First-principles data

When B4 Ir3 Rh2 Y2 in Fmmm, No. 69 is calculated with r2SCAN, the ratio of absorption cross-section to particle volume for a small sphere suspended in water at wavelengths of 400 to 700 nm is 15 μm²/μm³ and the ratio of absorption cross-section to particle volume for a small sphere suspended in water at wavelengths of 700 to 1350 nm is 4.4 μm²/μm³.

When Ga1 Rh2 Sc1 in P4/mmm, No. 123 is calculated with r2SCAN, the ratio of absorption cross-section to particle volume for a small sphere suspended in water at wavelengths of 400 to 700 nm is 13 μm²/μm³ and the ratio of absorption cross-section to particle volume for a small sphere suspended in water at wavelengths of 700 to 1350 nm is 4.6 μm²/μm³.